## Al$_4$AsN$_3$ (space group No. 215)
PBEsol results
volume of the unit cell (Z = 1): 104.0 Å³
volume per atom: 13.00 Å³

## monoclinic AuCl4K (space group P21/c, #14)
PET-OMat-S (machine-learned potential) results
volume of the unit cell: 751.5 Å³
number of atoms in the cell: 24

## SnTiPtSe6 (space group R3)
rev-vdW-DF2 results
cell volume V (hexagonal axes): 643.1 Å³
number of formula units Z: 3

## FePd$_3$ (space group No. 166)
r²SCAN results
unit cell volume (hexagonal axes, Z = 3): 172.7 Å³

## Sc4BiS3 (space group Pmmm)
PBEsol results
volume of the unit cell: 155.6 Å³
number of atoms in the cell: 8

## Ta2Pt2AlIn (space group P-4m2)
PBEsol results
conventional cell volume: 113.6 Å³
number of atoms in the cell: 6

## Y$_6$AsBi$_3$Sb$_2$ (space group No. 5)
PBEsol results
cell volume V (24 atoms): 684.8 Å³

## BaMgAu (space group No. 187)
HSE06 results
unit-cell volume: 95.83 Å³
number of formula units Z: 1

## ZnTeO$_4$ (space group No. 13)
HSE06 results
unit cell volume: 134.5 Å³
number of formula units Z: 2

## NiSi$_3$P$_4$ (space group No. 121)
PBE results
unit cell volume (16 atoms): 284.2 Å³

## AcBi2O4I (space group Pmmn)
r2SCAN+rVV10 results
volume of the unit cell (16 atoms): 325.8 Å³
volume per atom: 20.36 Å³

## Ca$_3$SnSe$_4$ (space group No. 47)
r²SCAN results
unit cell volume: 213.4 Å³
number of atoms in the cell: 8

## NaAgSc2TeSe3 (space group Pmmm)
PET-MAD-S 1.6 (machine-learned potential) results
unit cell volume: 182.9 Å³
number of atoms in the cell: 8

## Pt$_2$SiGe (space group No. 26)
PBEsol results
cell volume V (8 atoms): 124.4 Å³
volume per atom: 15.55 Å³

## MnRu (space group Imma)
PBEsol results
cell volume V: 100.9 Å³
number of atoms in the cell: 8

## SnF$_4$ (space group No. 139)
r2SCAN0 results
cell volume V (10 atoms): 127.8 Å³

## CaCd$_7$O$_8$ (space group No. 156)
vdW-DF2 results
conventional cell volume: 289.9 Å³
number of formula units Z: 1

## Co$_3$CuAl$_4$ (space group No. 10)
r²SCAN results
unit-cell volume: 94.76 Å³
number of atoms in the cell: 8
volume per atom: 11.84 Å³

## LiOsF6 (space group R-3)
PBEsol results
remark: doubtful: two programs disagree under PBEsol
conventional cell volume (hexagonal axes): 323.6 Å³
number of formula units Z: 3

## Rb$_7$CuF$_9$ (space group No. 12)
r²SCAN results
volume of the unit cell (34 atoms): 714.0 Å³
volume per atom: 21.00 Å³

## C6H8N2O2 (space group P21/c)
PBEsol+D3 results
cell volume (Z = 2): 286.3 Å³

## face-centered cubic Ti
PET-OMat-S (machine-learned potential) results
unit-cell volume: 68.94 Å³
number of atoms in the cell: 4

## BaAg$_2$Se$_2$ (space group No. 141)
r²SCAN results
cell volume (20 atoms): 593.6 Å³
volume per atom: 29.68 Å³

## MgZnS2 (space group R3m)
r²SCAN results
cell volume (hexagonal axes): 253.2 Å³
number of formula units Z: 3

## ThNI (space group No. 129)
HSE06+D3(BJ) results
cell volume V (6 atoms): 146.6 Å³

## Th4AgHg (space group I422)
r2SCAN+rVV10 results
cell volume V (Z = 2): 339.6 Å³

## Ge$_5$Si$_3$ (space group No. 6)
HSE06 results
cell volume: 173.9 Å³
number of atoms in the cell: 8

## ZrTi$_2$SnS$_8$ (space group No. 3)
GFN1-xTB (tight binding) results
remark: doubtful: it relaxed to a cell whose proportions differ from the given one's by over 8%
unit cell volume: 214.5 Å³
number of formula units Z: 1
volume per atom: 17.88 Å³

## CoPtAl$_2$ (space group No. 4)
HSE06 results
unit cell volume: 109.2 Å³
number of atoms in the cell: 8

## VRuTaO6 (space group P42nm)
MACE-MPA-0 (machine-learned potential) results
volume of the conventional unit cell: 202.4 Å³
number of formula units Z: 2

## IrNiCu (space group No. 156)
optB88-vdW results
unit cell volume: 38.35 Å³
number of atoms in the cell: 3

## Rh$_4$GaSi$_3$ (space group No. 146)
r²SCAN results
volume of the conventional unit cell (hexagonal axes, Z = 3): 317.0 Å³